DFT-r2SCAN run on ordered LaIr2Ga1.5Al0.5 [#115] finished: average Bader volume of La = 20.5 Å^3, average Bader volume of Ir = 25.1 Å^3, average Bader volume of Ga = 13.4 Å^3, average Bader volume of Al = 7.3 Å^3